First-principles data

Within r2SCAN+rVV10, glassy germanium-tellurium-selenium (32 at.% Ge, 33 at.% Te and 35 at.% Se) (remark: a learned potential made the glass) is found to have a phonon entropy at 300 K of 5.22 k_B per atom and a vibrational zero-point energy of 24.6 meV per atom. Fe6RhPd (Cmmm) was studied in DFT (r2SCAN), where its distance to the convex hull equals 47 meV per atom, its cohesive energy (E$_{coh}$) equals 4.76 eV per atom, its electronic density of states at the Fermi level N(E$_F$) equals 0.61 per eV per atom, its γ$_{band}$ equals 11.52 mJ/(mol K²) and its crystallographic density D$_x$ equals 8.86 g/cm³. When CdGeAs2 (I-42d) is measured, the heat capacity is 96 J/(mol K) and the standard entropy is 153 J/(mol K) (298 K, integrated from measured Cp, low-temperature calorimetry). Within DFT (r2SCAN), CdGeAs2 (P-4m2) is found to have a frequency of the lowest Γ-point optical mode (negative values denote imaginary frequencies) of 48.71 cm^-1, a directionally averaged linear coefficient of thermal expansion (CTE) at 300 K of 6.523 ×10⁻⁶ K⁻¹, a thermodynamic Grüneisen parameter γ$_{th}$ at 300 K of 0.761, a C$_p$(300 K) of 95.36 J/(mol K) and a S(298.15 K) of 151.28 J/(mol K). Within DFT (r2SCAN), CaLaPd$_4$Al$_2$ (P$\bar{6}$m2, #187) is found to have a distance to the convex hull of 30 meV per atom, a cohesive energy (E$_{coh}$) of 4.55 eV per atom, an electronic density of states at the Fermi level N(E$_F$) of 0.50 per eV per atom, a γ$_{band}$ of 9.44 mJ/(mol K²) and a crystallographic density D$_x$ of 6.78 g/cm³.